DFT results

According to GGA-PBE, gamma′-Ni<sub>3</sub>Al (Pm-3m) has a magnetic moment of 0.74 μB/formula unit.
According to r²SCAN, intermetallic Ce<sub>2</sub>Rh<sub>3</sub>Ga (R-3m) (remark: the magnetic order is undecided) has a magnetic moment of 1.43 μB/formula unit.
According to LAK, Pb<sub>2</sub>(VO)<sub>3</sub>(SeO<sub>3</sub>)<sub>5</sub> (Pnma) (remark: in its own antiferromagnetic order) has a magnetic moment of 0.00 μB/formula unit.
According to r2SCAN+rVV10, B2ONH (Pnma) has a magnetic moment of 0.00 μB/formula unit.
According to r2SCAN+rVV10, BiTeBr (Pnma) has a magnetic moment of 0.00 μB/formula unit.
At the r²SCAN level, NdCoSb<sub>2</sub> (neodymium cobalt antimonide) (P4/nmm) (remark: 4f moments left out) shows a magnetic moment of 0.00 μB/formula unit.
At the r2SCAN+rVV10 level, tetragonal Bi2SnMg (#122) shows a magnetic moment of 0.00 μB/formula unit.
According to r²SCAN, Zn<sub>3</sub>Fe<sub>2</sub>GeS<sub>8</sub> (P-42<sub>1</sub>c) has a magnetic moment of 0.00 μB/formula unit.
At the r2SCAN+U level, SrFe<sub>2</sub>O<sub>4</sub> (strontium iron oxide) (P2<sub>1</sub>/m) shows a magnetic moment of 0.00 μB/formula unit.
According to r2SCAN+rVV10, GdAlCl<sub>6</sub> (gadolinium aluminum chloride) (C2) has a magnetic moment of 7.00 μB/formula unit.
At the r²SCAN level, NaLa<sub>12</sub>Sn<sub>2</sub>VO<sub>24</sub> (P1) shows a magnetic moment of 0.00 μB/formula unit.
At the r²SCAN level, intermetallic Sc<sub>3</sub>Hf<sub>2</sub>In<sub>3</sub> (Immm) shows a magnetic moment of 0.00 μB/formula unit.
At the r²SCAN level, intermetallic EuNiIn<sub>5</sub> (P4/mmm) shows a magnetic moment of 0.00 μB/formula unit.
According to r2SCAN+U, CsNiCrF<sub>6</sub> (cesium nickel chromium fluoride) (Imma) (remark: the magnetic order is undecided) has a magnetic moment of 0.00 μB/formula unit.
At the r2SCAN+rVV10 level, YNi<sub>4</sub>PSe<sub>4</sub> (P3) (remark: the magnetic order is undecided) shows a magnetic moment of 0.85 μB/formula unit.
According to optB86b-vdW, TiW<sub>2</sub>O<sub>8</sub> (titanium tungsten oxide) (P-3m1) has a magnetic moment of 0.00 μB/formula unit.
According to LDA+U+SOC, SrMnO<sub>3</sub> (strontium manganese oxide) (R-3c) (remark: not the ground state) has a magnetic moment of 3.07 μB/formula unit.
According to r2SCAN+U, SrGe2VO6 (C2) (remark: the magnetic order is undecided) has a magnetic moment of 1.0 μB/formula unit.
According to HSE, kurgantaite SrCaB<sub>5</sub>O<sub>9</sub>Cl·H<sub>2</sub>O has a magnetic moment of 0.00 μB/formula unit.
At the r2SCAN+rVV10 level, Cs<sub>2</sub>HgI<sub>4</sub> (cesium mercury iodide) (P2<sub>1</sub>/m) shows a magnetic moment of 0.00 μB/formula unit.
At the r2SCAN+rVV10 level, In4SnSe8 (R3m) shows a magnetic moment of 0.00 μB/formula unit.
According to r²SCAN, Li10CuO4(O2)2 (P1) has a magnetic moment of 0.00 μB/formula unit.
According to r²SCAN, Li<sub>2</sub>Ca<sub>5</sub>B<sub>2</sub>N<sub>6</sub> (C2) has a magnetic moment of 0.00 μB/formula unit.
According to r2SCAN+rVV10, Ca(OH)I (C2/m) has a magnetic moment of 0.00 μB/formula unit.